Calculations on Ag2AuSn5P6 (space group I-42m, tetragonal) (temperature: 900, bands: hse06, carriers: electrons, doping: 19) with r2SCAN's bands fitted to HSE06's (with spin-orbit coupling) yield a HSE06 band gap of the underlying bands, including spin–orbit coupling of 0.95 eV.